First-principles data

MgCd3Te4 (P-43m), interstitial P by r²SCAN+rVV10 => E$_b$ of one added P atom -2.50 eV, partial atomic volume of a single added P atom 28.7 Å³, total magnetic moment of the cell with one extra P atom relative to the pristine cell 1 μB